DFT results

- NaNd(SO₄)₂ (P-1): r2SCAN 1D u_rms(Na) at 0 K 0.075 Å, 1D u_rms(Nd) at 0 K 0.033 Å, 1D u_rms(S) at 0 K 0.042 Å, 1D u_rms(O) at 0 K 0.063 Å
- Y₆CP₂Te₃ (C2/m): r2SCAN reflectance at a wavelength of 450 nm 31 %, reflectance at a wavelength of 550 nm 34 %, reflectance at a wavelength of 633 nm 32 %, reflectance at a wavelength of 650 nm 32 %
- BaFeRhO6 (P312): r2SCAN+U (remark: without LO-TO splitting) top zone-centre optical mode 660 cm^-1
- HfSn₃S₈ (Pm), neutral vacancy on the Sn sublattice (site 1 of 3), 24-atom cell, from the pure elements: r2SCAN (remark: doubtful: it includes the strain energy of another functional's geometry) energy of formation 4.47 eV